Computed values

NbVMn2 (Fm-3m) was studied in r2SCAN meta-GGA, where its volume magnetization μ0M equals 0.23 T and its degree of spin polarisation at the Fermi energy equals 22 %. FePt9In2 (P4/mmm) was studied in r2SCAN meta-GGA, where its volume magnetization μ0M equals 0.32 T and its degree of spin polarisation at the Fermi energy equals 6 %. Within r2SCAN meta-GGA, Ni₄PdPt₃ (#123) is found to have a volume magnetization μ0M of 0.54 T and a degree of spin polarisation at the Fermi energy of -69 %. Y6Fe2Sb (Immm) was studied in r2SCAN meta-GGA, where its volume magnetization μ0M equals 0.090 T and its degree of spin polarisation at the Fermi energy equals -11 %.